First-principles data

At the r2SCAN+rVV10 level, CaAgZnCl$_5$ [C2/c, No. 15] shows a zz component of the Zn electric-field-gradient tensor in its principal axis system of 1.60 ×10²¹ V/m², an EFG asymmetry (Zn) of 0.10, a magnitude of the Zn quadrupole coupling constant of 4.73 MHz and a highest-frequency Zn NQR line of 1.42 MHz.
According to r2SCAN, Ti$_2$Ta$_3$Si$_4$ [P2$_1$/c, No. 14] has a zz component of the Ti electric-field-gradient tensor in its principal axis system of 1.81 ×10²¹ V/m², an EFG asymmetry (Ti) of 0.26, a magnitude of the Ti quadrupole coupling constant of 10.8 MHz and a highest-frequency Ti NQR line of 2.31 MHz.